## AlNa₃Te₃ [Pnma]
r2SCAN+rVV10 results
magnetic moment per formula unit: 0.00 μB

## Co₃CsO₆ [C2/m]
GGA-PBEsol results
remark: other calculations of this phase find no net moment
magnetic moment per formula unit: 2.00 μB

## potassium hexafluororuthenate(V) [R-3m]
HSE06@PBE results
remark: other calculations of this phase find no net moment
magnetic moment per formula unit: 3.00 μB

## Al₁₀TiW [P312]
GGA-PBE results
remark: doubtful; another spin order may be lower
magnetic moment per formula unit: 0.64 μB

## GeLi₃Mn₂P [P4mm]
r²SCAN results
magnetic moment per formula unit: 0.00 μB

## Cl₅Cs₂NbSe [I4mm]
HSE results
magnetic moment per formula unit: 0.00 μB

## mercuric fluoride [P-6m2]
r²SCAN results
remark: the magnetic order is undecided
magnetic moment per formula unit: 0.02 μB

## CdMgSSe [P3m1]
r2SCAN+rVV10 results
magnetic moment per formula unit: 0.00 μB

## Cl₆KRe [R-3]
r²SCAN results
remark: another spin order may be lower
magnetic moment per formula unit: 2.0 μB

## InMn₂NRu [P4/mmm]
SCAN results
remark: another spin order may be lower
magnetic moment per formula unit: 6.62 μB

## Ti7Co16Ge8Bi [Fm-3m]
r²SCAN results
magnetic moment per formula unit: 17.00 μB

## Ba₈Bi₈In₈O₄₈PdSr₇ [P1]
B3LYP results
magnetic moment per formula unit: 0.00 μB

## AgO₈P₂Rh [C2/m]
HSE results
magnetic moment per formula unit: 0.00 μB

## Ga₂MoO₈Sb [Cmmm]
WC results
remark: not the ground state
magnetic moment per formula unit: 0.92 μB

## L21 CoCu₂Sn
DFT-LDA results
remark: other calculations of this phase find no net moment
magnetic moment per formula unit: 0.80 μB

## CoO₆SrTe₂ [P2₁/c]
r2SCAN+U results
magnetic moment per formula unit: 0.00 μB

## Br₄CaNa₂ [Fd-3m]
GGA-PBE results
magnetic moment per formula unit: 0.00 μB

## Ba2YNbO6 [Fm-3m]
r2SCAN+rVV10 results
magnetic moment per formula unit: 0.00 μB

## ThNbSCl7 [P-1]
r2SCAN+rVV10 results
magnetic moment per formula unit: 0.00 μB

## SnTi₂V [P4₂/mmc]
r2SCAN+rVV10 results
magnetic moment per formula unit: 0.00 μB

## Ga₄La₂MnNi₃ [P-4m2]
r²SCAN results
remark: another spin order may be lower
magnetic moment per formula unit: 3.28 μB

## In₂O₆SnZn [R3]
HSE results
magnetic moment per formula unit: 0.00 μB

## BaAcAl6 [Pmm2]
r²SCAN results
magnetic moment per formula unit: 0.00 μB

## As₂CoLaRh [P4/nmm]
r²SCAN results
magnetic moment per formula unit: 0.00 μB